DFT results

Crystal; Space group; Theory; Result
tetragonal Y2Pd9Ag; P4/mmm, tetragonal; DFT-r2SCAN; "unit cell volume 199.7 Å³; number of atoms in the cell 12"
Mn3CrSe6; R3; DFT-r2SCAN; "unit cell volume (hexagonal axes) 626.4 Å³; number of atoms in the cell 30; volume per atom 20.88 Å³"
rhombohedral AgAsS2; R-3, rhombohedral; DFT-r2SCAN; "unit cell volume (hexagonal axes) 1591 Å³; number of formula units Z 18"
wurtzite BAs; P63mc, hexagonal; DFT-HSE06; "unit cell volume 54.26 Å³; number of atoms in the cell 4"